* Ba2MgOSr (P4/mmm, No. 123): r2SCAN+rVV10 intraband plasma frequency 1.65 eV, √⟨v_F²⟩ 2.84 ×10⁵ m/s, λ × ρ_0 57.4 ×10⁻¹⁶ Ω m², ħω_p,min 1.57 eV, ω_p,max 1.69 eV, electrical resistivity times electron mean free path (ρ·λ) for transport along the best axis 54.4 ×10⁻¹⁶ Ω m²
* GeNi15Si4 (P4/mmm, No. 123): r2SCAN intraband plasma frequency 1.87 eV, √⟨v_F²⟩ 1.73 ×10⁵ m/s, λ × ρ_0 28.3 ×10⁻¹⁶ Ω m², ħω_p,min 1.68 eV, ω_p,max 1.96 eV, electrical resistivity times electron mean free path (ρ·λ) for transport along the best axis 25.1 ×10⁻¹⁶ Ω m²
* NiZn2 (Cmcm, No. 63): r2SCAN intraband plasma frequency 6.11 eV, √⟨v_F²⟩ 7.73 ×10⁵ m/s, λ × ρ_0 10.4 ×10⁻¹⁶ Ω m², ħω_p,min 5.42 eV, ω_p,max 6.98 eV, electrical resistivity times electron mean free path (ρ·λ) for transport along the best axis 7.98 ×10⁻¹⁶ Ω m²
* AuBa2Bi3Pd4 (P-4m2, No. 115): r2SCAN+rVV10 intraband plasma frequency 3.87 eV, √⟨v_F²⟩ 5.52 ×10⁵ m/s, λ × ρ_0 19.0 ×10⁻¹⁶ Ω m², ħω_p,min 2.60 eV, ω_p,max 4.36 eV, electrical resistivity times electron mean free path (ρ·λ) for transport along the best axis 14.9 ×10⁻¹⁶ Ω m²
* Fe2Ir3 (R-3m, No. 166): r2SCAN intraband plasma frequency 5.96 eV, √⟨v_F²⟩ 4.60 ×10⁵ m/s, λ × ρ_0 7.25 ×10⁻¹⁶ Ω m², ħω_p,min 2.94 eV, ω_p,max 6.99 eV, electrical resistivity times electron mean free path (ρ·λ) for transport along the best axis 5.59 ×10⁻¹⁶ Ω m²
* Ag4ZnIn (P4/mmm): r2SCAN intraband plasma frequency 8.39 eV, √⟨v_F²⟩ 13.8 ×10⁵ m/s, λ × ρ_0 9.89 ×10⁻¹⁶ Ω m², ħω_p,min 8.07 eV, ω_p,max 8.54 eV, electrical resistivity times electron mean free path (ρ·λ) for transport along the best axis 9.39 ×10⁻¹⁶ Ω m²
* CaLa4S8Y3 (R-3m, No. 166): r2SCAN intraband plasma frequency 4.42 eV, √⟨v_F²⟩ 5.99 ×10⁵ m/s, λ × ρ_0 16.4 ×10⁻¹⁶ Ω m², ħω_p,min 4.39 eV, ω_p,max 4.46 eV, electrical resistivity times electron mean free path (ρ·λ) for transport along the best axis 16.1 ×10⁻¹⁶ Ω m²
* ScPd3Au4 (Immm): r2SCAN intraband plasma frequency 4.60 eV, √⟨v_F²⟩ 5.92 ×10⁵ m/s, λ × ρ_0 15.0 ×10⁻¹⁶ Ω m², ħω_p,min 3.82 eV, ω_p,max 5.15 eV, electrical resistivity times electron mean free path (ρ·λ) for transport along the best axis 12.6 ×10⁻¹⁶ Ω m²